GaAlO3 [R3m] (-1% biaxial strain in the (0001) plane) was studied in LDA (remark: doubtful: it relaxed to a cell whose proportions differ from the given one's by over 8%), where its volume equals 9.5 Å³ per atom.